Calculated properties

## MoPt3 (Pmmn, orthorhombic), under biaxial strain of +0.8% in the (100) plane
PET-OMat-S (machine-learned potential) results
energy relative to the unstrained cell: 2.662 meV/atom
mean in-plane stress, positive in tension: 3.378 GPa

## Pt2TaTi5 (P-4m2, tetragonal)
PET-OMat-S (machine-learned potential) results
formation energy: -0.63 eV per atom

## Bi3InS6 (Cm), Zn substituting for Bi (site 3 of 3), 1 in 9
MS0 results
remark: doubtful: the moment doesn't fit the electron count, so bands are partly filled on this k-mesh
net spin moment of the cell: 0.655 μB
largest spin moment on one atom: 0.066 μB

## Ag2PdO2 (Immm)
r2SCAN0 results
calculated least direct gap: 3.27 eV

## AlF6Y (Fm-3m, cubic)
DFT (r2SCAN) results
shear modulus: 43.9 GPa
Young's modulus: 115 GPa
Poisson ratio: 0.31
density: 3.04 g/cm³
hydrostatic bulk modulus: 100 GPa
universal anisotropy index: 4.8

## Rh4Sb (I4/m, tetragonal)
DFT (r2SCAN) results
states at the Fermi level: 1.17 per eV per atom

## Al3As2InN2 (P3m1, trigonal)
PET-OMAD-S (machine-learned potential) results
lowest optical phonon at the zone centre (negative if imaginary): 39.86 cm⁻¹

## Cu3RbSe2 (P-3m1, trigonal)
r2SCAN+rVV10 results
electron effective mass: 0.44 electron masses

## C2H8B2F6LiNO (Cmcm, orthorhombic)
r2SCAN and r2SCAN+rVV10 results
static dielectric constant: 3.3

## La3GaO (P4/mmm)
DFT (r2SCAN) results
bulk modulus: 57 GPa

## InRhZr2 (P4/mmm, tetragonal)
DFT (r2SCAN) results
field gradient Vzz (In): -13.4 ×10²¹ V/m²
field gradient's asymmetry (In): 0.00
quadrupole coupling size (In): 250 MHz
highest NQR line (In): 41.6 MHz

## MgO2V (Fd-3m, cubic)
r2SCAN+U results
vibrational free energy (50 K): 69 meV/atom
vibrational free energy (100 K): 69 meV/atom
vibrational free energy (200 K): 64 meV/atom
vibrational free energy (298 K): 52 meV/atom
vibrational free energy (600 K): -21 meV/atom
vibrational free energy (1000 K): -173 meV/atom

## BaP2Si (I-42d, tetragonal), temperature: 600, bands: hse06, carriers: holes, doping: 19
phonons at Γ and the response to a field (r2SCAN) results
static permittivity, as AMSET was given it: 15.1
polar phonon's effective energy: 28 meV

## La2S2Se (Immm, orthorhombic)
DFT (LDA) results
calculated smallest direct gap: 2.095 eV

## AlGeSe3 (P-31m, trigonal), 600 K
r2SCAN+rVV10 results
lattice thermal conductivity: 3.1 W/(m K)
isotopically pure lattice thermal conductivity: 3.2 W/(m K)
lattice thermal conductivity in 100 nm grains: 2.3 W/(m K)
lattice thermal diffusivity: 1.8 mm²/s
isochoric heat capacity: 1.73 MJ/(m³ K)
heat capacity weighted anharmonic linewidth percent of frequency: 4.7

## BaGe2InPd (I4mm, tetragonal)
DFT (r2SCAN) results
elastic constant (C11): 116 GPa
elastic constant (C12): 39.5 GPa
elastic constant (C13): 48.1 GPa
elastic constant (C33): 107 GPa
elastic constant (C44): 33.3 GPa
elastic constant (C66): 25.9 GPa